First-principles data

Au6 Cu2 In1 in C2/m, No. 12 / r²SCAN / imaginary dielectric function ε_2 (interband only) at 0.5 eV: 95 / imaginary dielectric function ε_2 (interband only) at 0.75 eV: 52 / imaginary dielectric function ε_2 (interband only) at 1 eV: 26 / imaginary dielectric function ε_2 (interband only) at 1.25 eV: 12 / imaginary dielectric function ε_2 (interband only) at 1.5 eV: 6.5 / imaginary dielectric function ε_2 (interband only) at 2 eV: 5.2
In2 P1 Sb1 (0 1 0) in Cm, No. 8, 8.8 Å film / PBEsol / surface EA: 3.89 eV